crystal & symmetry & method & conventional cell volume [Å³] & number of formula units Z \\
\hline
Y$_{2}$Au$_{5}$F$_{21}$ & P2/c & r2SCAN & 850.6 & 2 \\